When CuAgCl$_{2}$ (space group No. 115) is calculated with PBE, the unit cell volume (4 atoms) is 93.77 Å³. When V$_{5}$Pt (space group No. 65) is calculated with HSE06, the volume of the conventional unit cell is 159.0 Å³, the number of atoms in the cell is 12 and the volume per atom is 13.25 Å³. When CuBe7Sn8As16 (space group I-4) is calculated with r2SCANh, the unit cell volume is 1425 Å³ and the number of formula units Z is 2. We ran WC on MoOS (space group No. 129) and found that its unit-cell volume is 81.63 Å³ and its number of atoms in the cell is 6. We ran rVV10 on CAtN (space group No. 160) and found that its volume of the conventional unit cell (hexagonal axes) is 237.0 Å³ and its number of formula units Z is 3. When Au$_{12}$Ge (space group No. 204) is calculated with PBEsol, the cell volume is 451.8 Å³, the number of atoms in the cell is 26 and the volume per atom is 17.38 Å³. When Mg$_{8}$V$_{5}$O$_{16}$ (space group No. 12) is calculated with r2SCAN, the volume of the unit cell (58 atoms) is 574.8 Å³. We ran PET-OMat-S (machine-learned potential) on Ga$_{2}$AlP$_{3}$ (space group No. 186) and found that its cell volume (12 atoms) is 250.7 Å³. When pyrite-type NiAs$_{2}$ (space group No. 205) is calculated with r2SCAN, the unit cell volume (Z = 4) is 190.1 Å³ and the volume per atom is 15.84 Å³. We ran r2SCAN on Er$_{2}$Tc$_{3}$Os (space group No. 194) and found that its unit cell volume is 213.2 Å³ and its number of formula units Z is 2. We ran MACE-MPA-0 (machine-learned potential) on Cu$_{2}$ScIn$_{5}$P$_{4}$S$_{4}$ (space group No. 121) and found that its cell volume (32 atoms) is 774.0 Å³ and its volume per atom is 24.19 Å³. We ran PBE on Ni$_{3}$Fe (space group No. 139) and found that its conventional cell volume (Z = 2) is 88.84 Å³.